r2SCAN run on rhombohedral barium gold germanide (BaAu6Ge) in R-3m finished: energy of formation = -0.3 eV/atom
v2-sregTM run on tetragonal Pt-Cu-Al compound PtCu2Al(100) surface in I-4m2, 7.5 Å film finished: density of states within about 0.2 eV of the Fermi level = 0.378 states/eV per atom